Calculations on SnGe2O6 [P42/mnm] (temperature: 300) with r²SCAN yield a r2SCAN-BTE phonon thermal conductivity at room temperature, maximised over all directions of 27.86 W/(m·K), an average lattice thermal conductivity κL at room temperature without isotope scattering (Boltzmann transport equation, r2SCAN) of 25.52 W/(m·K), a four-phonon contribution to the total scattering rate of heat-carrying phonons at room temperature (BTE, r2SCAN) of 2.5 %, a phonon mean free path at 50% cumulative lattice thermal conductivity at room temperature (BTE, r2SCAN) of 63.6 nm, an a-axis lattice thermal conductivity at room temperature (r2SCAN, phonon BTE) of 22.70 W/(m·K) and a b-axis lattice thermal conductivity at room temperature from the Boltzmann transport equation with r2SCAN of 22.70 W/(m·K).
With r²SCAN, we obtain for Cs2Sr2SbAsO6 [P3] a r2SCAN-BTE phonon thermal conductivity at room temperature, maximised over all directions of 1.69 W/(m·K).
Calculations on Sn2MoO6 [P21/c] (temperature: 300) with r²SCAN (remark: without scattering by spins) yield a r2SCAN-BTE phonon thermal conductivity at room temperature, maximised over all directions of 25.16 W/(m·K), an average lattice thermal conductivity κL at room temperature without isotope scattering (Boltzmann transport equation, r2SCAN) of 23.04 W/(m·K), an a-axis lattice thermal conductivity at room temperature (r2SCAN, phonon BTE) of 21.49 W/(m·K), a b-axis lattice thermal conductivity at room temperature from the Boltzmann transport equation with r2SCAN of 20.29 W/(m·K) and a c-axis phonon thermal conductivity κph at room temperature (Boltzmann transport equation, r²SCAN meta-GGA) of 25.15 W/(m·K).
With r2SCAN+rVV10, we obtain for ZnBe2Te3 [Cmc21] (temperature: 300) a r2SCAN-BTE phonon thermal conductivity at room temperature, maximised over all directions of 19.75 W/(m·K), an average lattice thermal conductivity κL at room temperature without isotope scattering (Boltzmann transport equation, r2SCAN) of 20.07 W/(m·K), a four-phonon contribution to the total scattering rate of heat-carrying phonons at room temperature (BTE, r2SCAN) of 7.2 %, a phonon mean free path at 50% cumulative lattice thermal conductivity at room temperature (BTE, r2SCAN) of 216.6 nm, an a-axis lattice thermal conductivity at room temperature (r2SCAN, phonon BTE) of 17.57 W/(m·K) and a b-axis lattice thermal conductivity at room temperature from the Boltzmann transport equation with r2SCAN of 18.35 W/(m·K).
Calculations on La4Ti3O12 [R-3] with r²SCAN yield a r2SCAN-BTE phonon thermal conductivity at room temperature, maximised over all directions of 2.88 W/(m·K).
With r²SCAN, we obtain for alpha-rhombohedral boron a r2SCAN-BTE phonon thermal conductivity at room temperature, maximised over all directions of 172.01 W/(m·K) and an increase in κL from natural abundance to isotopically pure at room temperature in r2SCAN of 16.7 %.
Calculations on double perovskite Sr2MgUO6 with r²SCAN yield a r2SCAN-BTE phonon thermal conductivity at room temperature, maximised over all directions of 3.66 W/(m·K).
With r²SCAN, we obtain for Sc2OSe2 [Pnma] (temperature: 300) a r2SCAN-BTE phonon thermal conductivity at room temperature, maximised over all directions of 6.20 W/(m·K), an average lattice thermal conductivity κL at room temperature without isotope scattering (Boltzmann transport equation, r2SCAN) of 3.63 W/(m·K), a four-phonon contribution to the total scattering rate of heat-carrying phonons at room temperature (BTE, r2SCAN) of 6.5 %, a phonon mean free path at 50% cumulative lattice thermal conductivity at room temperature (BTE, r2SCAN) of 15.4 nm, an a-axis lattice thermal conductivity at room temperature (r2SCAN, phonon BTE) of 1.85 W/(m·K) and a b-axis lattice thermal conductivity at room temperature from the Boltzmann transport equation with r2SCAN of 6.20 W/(m·K).
Calculations on Al2Si2O7 [C2/c] (temperature: 300) with r²SCAN yield a r2SCAN-BTE phonon thermal conductivity at room temperature, maximised over all directions of 24.08 W/(m·K), an average lattice thermal conductivity κL at room temperature without isotope scattering (Boltzmann transport equation, r2SCAN) of 21.80 W/(m·K), a four-phonon contribution to the total scattering rate of heat-carrying phonons at room temperature (BTE, r2SCAN) of 7.6 %, a phonon mean free path at 50% cumulative lattice thermal conductivity at room temperature (BTE, r2SCAN) of 144.5 nm, an a-axis lattice thermal conductivity at room temperature (r2SCAN, phonon BTE) of 21.13 W/(m·K) and a b-axis lattice thermal conductivity at room temperature from the Boltzmann transport equation with r2SCAN of 20.06 W/(m·K).
Calculations on cubic zinc sulfide (temperature: 300, grain: 1) with r²SCAN yield a r2SCAN-BTE phonon thermal conductivity at room temperature, maximised over all directions of 36.06 W/(m·K), an average lattice thermal conductivity κL at room temperature without isotope scattering (Boltzmann transport equation, r2SCAN) of 40.62 W/(m·K), a four-phonon contribution to the total scattering rate of heat-carrying phonons at room temperature (BTE, r2SCAN) of 18.7 %, a phonon mean free path at 50% cumulative lattice thermal conductivity at room temperature (BTE, r2SCAN) of 289.7 nm, an a-axis lattice thermal conductivity at room temperature (r2SCAN, phonon BTE) of 36.06 W/(m·K) and a b-axis lattice thermal conductivity at room temperature from the Boltzmann transport equation with r2SCAN of 36.06 W/(m·K). Measurements on ZnS (F-43m) find a thermal conductivity of 26.4 W/(m K) (zincblende, 273 K, natural mineral).
Calculations on MgNiSc6O12 [R-3] (temperature: 300) with r²SCAN yield a r2SCAN-BTE phonon thermal conductivity at room temperature, maximised over all directions of 18.16 W/(m·K), an average lattice thermal conductivity κL at room temperature without isotope scattering (Boltzmann transport equation, r2SCAN) of 17.77 W/(m·K), a four-phonon contribution to the total scattering rate of heat-carrying phonons at room temperature (BTE, r2SCAN) of 2.4 %, a phonon mean free path at 50% cumulative lattice thermal conductivity at room temperature (BTE, r2SCAN) of 70.9 nm, an a-axis lattice thermal conductivity at room temperature (r2SCAN, phonon BTE) of 17.46 W/(m·K) and a b-axis lattice thermal conductivity at room temperature from the Boltzmann transport equation with r2SCAN of 17.46 W/(m·K).
Calculations on PbBAsO5 [P31] with r²SCAN yield a r2SCAN-BTE phonon thermal conductivity at room temperature, maximised over all directions of 2.20 W/(m·K).